DFT results

crystal, symmetry, functional, volume [A^3/atom]
Tl3SiTe3, P-1, r2SCAN+rVV10, 33.3
Ba3SrN4I2, P1, PET-OMat-S (machine-learned potential), 27.1
TiHfV2N4, P3m1, TPSS, 11.5
ZnGa2GeN4, Pmn21, DFT (r2SCAN), 11.4